{"formula": "AgLiCdSiSe3S", "sg": "P1", "xc": "HSE06", "volume of the unit cell [Å³]": 191.6, "number of formula units Z": 1}
{"formula": "K2LiCrBr6", "sg": "P-3m1", "xc": "r2SCAN+U+rVV10", "volume of the unit cell (10 atoms) [Å³]": 284.1}
{"formula": "LaIr2Al3", "sg": "Cmcm", "xc": "r²SCAN", "volume of the unit cell [Å³]": 443.0, "number of atoms in the cell": 24}
{"formula": "germanium", "sg": "P63/mmc", "xc": "r²SCAN", "volume of the unit cell (4 atoms) [Å³]": 75.07, "volume per atom [Å³]": 18.77}
{"formula": "RbK4F5", "sg": "C2/m", "xc": "SevenNet-l3i5 (machine-learned potential)", "volume of the unit cell [Å³]": 411.9, "number of formula units Z": 2}
{"formula": "Cd4SnTe5", "sg": "R-3m", "xc": "r²SCAN", "volume of the unit cell (hexagonal axes) [Å³]": 864.7, "number of formula units Z": 3}
{"formula": "LiInSnTe3Se", "sg": "P1", "xc": "HSE06", "volume of the unit cell (7 atoms) [Å³]": 235.1}
{"formula": "WNb", "sg": "Cmme", "xc": "PET-OMAD-S (machine-learned potential)", "volume of the unit cell (Z = 4) [Å³]": 132.5}
{"formula": "In2CF2", "sg": "P-3m1", "xc": "HSE06", "volume of the unit cell (5 atoms) [Å³]": 65.43}
{"formula": "BiMoSbSe5", "sg": "P1", "xc": "r2SCAN+rVV10", "volume of the unit cell (Z = 10) [Å³]": 2178}
{"formula": "Y2CoIn8", "sg": "P4/mmm", "xc": "r²SCAN", "volume of the unit cell (Z = 1) [Å³]": 252.4}
{"formula": "FrLuTe2", "sg": "P63/mmc", "xc": "PBEsol", "volume of the unit cell [Å³]": 298.2, "number of atoms in the cell": 8}
{"formula": "Co6BeSi12", "sg": "C2/m", "xc": "r²SCAN", "volume of the unit cell [Å³]": 455.6, "number of atoms in the cell": 38}
{"formula": "Ba2HfO4", "sg": "Pbam", "xc": "r²SCAN", "volume of the unit cell (Z = 2) [Å³]": 235.6}
{"formula": "TiMnB3C", "sg": "Pbam", "xc": "PBE", "volume of the unit cell (Z = 4) [Å³]": 193.9}
{"formula": "magnesium germanium nitride", "sg": "P3m1", "xc": "MACE-MPA-0 (machine-learned potential)", "volume of the unit cell [Å³]": 49.99, "number of atoms in the cell": 4}
{"formula": "Sr2Ca4N3Cl3", "sg": "P-3m1", "xc": "r²SCAN", "volume of the unit cell (Z = 1) [Å³]": 242.9, "volume per atom [Å³]": 20.24}
{"formula": "CoNi4Cu5", "sg": "C2/m", "xc": "PBEsol", "volume of the unit cell (Z = 2) [Å³]": 216.5}
{"formula": "ZrTiCo2Bi2", "sg": "P-4m2", "xc": "PET-OMat-S+D3(BJ) (machine-learned potential)", "volume of the unit cell (6 atoms) [Å³]": 111.3}
{"formula": "La8BiSb5", "sg": "I-4", "xc": "r2SCAN+rVV10", "volume of the unit cell [Å³]": 913.4, "number of formula units Z": 2}
{"formula": "Li2ThAs2", "sg": "P-3m1", "xc": "LDA+SOC", "volume of the unit cell [Å³]": 106.1, "number of atoms in the cell": 5}
{"formula": "TaTeSe3", "sg": "Ama2", "xc": "PET-MAD-S 1.6 (machine-learned potential)", "volume of the unit cell (20 atoms) [Å³]": 504.5, "volume per atom [Å³]": 25.22}
{"formula": "Sc2CoGe3", "sg": "Cm", "xc": "r²SCAN", "volume of the unit cell [Å³]": 200.3, "number of atoms in the cell": 12}
{"formula": "Pd5Zn", "sg": "P-62m", "xc": "PET-MAD-S 1.6 (machine-learned potential)", "volume of the unit cell [Å³]": 87.93, "number of formula units Z": 1}
{"formula": "Ge4SSe7", "sg": "P3m1", "xc": "rVV10", "volume of the unit cell [Å³]": 280.1, "number of formula units Z": 1}
{"formula": "Ta7In", "sg": "Fm-3m", "xc": "PET-MAD-S 1.6 (machine-learned potential)", "volume of the unit cell (Z = 4) [Å³]": 596.2, "volume per atom [Å³]": 18.63}
{"formula": "Ta8Nb2B5", "sg": "C2/m", "xc": "PBEsol", "volume of the unit cell [Å³]": 428.2, "number of formula units Z": 2, "volume per atom [Å³]": 14.27}
{"formula": "layered alpha-lithium aluminum oxide", "xc": "MACE-MPA-0 (machine-learned potential)", "volume of the unit cell (hexagonal axes, 12 atoms) [Å³]": 99.85}
{"formula": "A15 vanadium-gallium", "sg": "Pm-3n", "xc": "CHGNet 0.3.0 (machine-learned potential)", "volume of the unit cell (8 atoms) [Å³]": 109.3}
{"formula": "tin ditelluride", "sg": "P63mc", "xc": "r2SCAN+rVV10", "volume of the unit cell (Z = 2) [Å³]": 191.2, "volume per atom [Å³]": 31.86}
{"formula": "Ba3Al2S6", "sg": "C2/c", "xc": "r2SCAN+rVV10", "volume of the unit cell [Å³]": 1175, "number of atoms in the cell": 44, "volume per atom [Å³]": 26.70}
{"formula": "Ca4Rh7As6", "sg": "Im-3m", "xc": "r²SCAN", "volume of the unit cell [Å³]": 580.7, "number of atoms in the cell": 34, "volume per atom [Å³]": 17.08}